La2MgTe4 in I-42d by r2SCAN+rVV10 → net magnetic moment μ 0.00 Bohr magnetons per atom
RhTi3Se6 in R-3 by r2SCAN meta-GGA → ΔHf -1.17 eV atom⁻¹
cubic LaSn3(100) deposited on cubic NaF(100) by r2SCAN+rVV10 → shortest interatomic distance across the interface 2.69 Å, interface dipole barrier 1.90 eV
Pa6CCl15 in I4mm by r2SCAN+rVV10 → Pa–C nearest-neighbor distance 2.49 Å, Pa–Cl nearest-neighbor distance 2.69 Å
MoSSe in Pnnm, isolated sheet, 3L by HISS+SOC (remark: doubtful) → average electron effective mass 0.60 mₑ
CaLaCuTeS2 in Cmcm by HSE06 hybrid DFT → theoretical VBM–CBM gap 1.46 eV
K2BaGeSe4 in I-42m by r2SCAN+rVV10 → effective hole mass parallel to the ab plane 1.0 mₑ, mh* along c 2.4 mₑ
Zn2Al in P-3m1 by r2SCAN meta-GGA → ΔHf 0.02 eV atom⁻¹
pyrite-type ZnSe2 in Pa-3, at 300 K by r2SCAN meta-GGA → frequency ω at which the normalized cumulative κL reaches 50% 37 cm^-1, frequency ω at which the normalized cumulative κL reaches 90% 120 cm^-1
CoPS3 in C2/m by optB88-vdW → ΔHf -0.28 eV atom⁻¹
Ba2ScTaO6 in P4/mmm by WC → ΔHf -3.26 eV atom⁻¹
Y2Mo3Si4 in P2_1/c by r2SCAN meta-GGA → net magnetic moment μ 0.00 Bohr magnetons per atom